Calculated properties

Q: What does r²SCAN give for Fe2K2RbS4 (Cmcm)?
A: The unit cell volume is 945.7 Å³, the number of atoms in the cell is 36 and the volume per atom is 26.27 Å³.

Task: estimate the GGA-PBEsol result for FHfN (F-43m).
Answer: cell volume (Z = 4) 132.8 Å³

Task: estimate the GGA-PBE result for Al2CoCu (P-6m2).
Answer: unit cell volume 52.19 Å³ and number of formula units Z 1

Task: estimate the GGA-PBEsol result for Sr2PdLiAs2 (Pmma).
Answer: conventional cell volume (12 atoms) 276.9 Å³